DFT results

Q: What does DFT (r2SCAN) give for EuAu2Ge2 (space group I4/mmm)?
A: The shear modulus is 26.3 GPa, the Young's modulus is 71.4 GPa, the lateral contraction ratio ν is 0.36, the mass density is 11 g cm⁻³, the bulk modulus (K) is 81.9 GPa and the universal anisotropy index A^U is 1.5.

Q: What does DFT (r2SCAN) give for Na8CmO6 (space group P-1, triclinic)?
A: The Cm–O nearest-neighbor distance is 2.16 angstrom and the Na–O nearest-neighbor distance is 2.25 angstrom.

Task: estimate the DFT (r2SCAN) result for Y3CoIn3Si2 (space group P-62m).
Answer: mean Bader atomic volume of yttrium 16.3 Å3, mean Bader atomic volume of cobalt 18.0 Å3, mean Bader atomic volume of indium 22.9 Å3 and mean Bader atomic volume of silicon 27.1 Å3

Q: What does DFT (r2SCAN) give for CaAg7Zn5 (space group Imm2)?
A: The reflectance (λ = 450 nm) is 76 %, the reflectance (λ = 550 nm) is 79 %, the reflectance (λ = 633 nm) is 82 % and the reflectance (λ = 650 nm) is 82 %.

Task: estimate the DFT (r2SCAN) result for NiRu3As6P2 (space group P2/m, monoclinic).
Answer: incompressibility 157 GPa

Q: What does DFT (r2SCAN) give for MgPb2SnTe4 (space group P2/m)?
A: The E_form is -0.5 eV per atom.

Q: What does PET-MAD-S 1.6 (machine-learned potential) give for GaAlB2P4 (space group Amm2, orthorhombic) (biaxially strained by -3% in the (001) plane, cell otherwise fixed)?
A: The lowest zone-center optical phonon frequency (negative if imaginary) is 114.5 cm^-1.

Q: What does DFT (r2SCAN) give for the (110) surface of brownmillerite-type Ca2MnAlO5 (terminated by a half-occupied layer of Mn, with CaO beneath)?
A: The on-site magnetic moment μ of the outermost Mn atoms is 3.53 μB.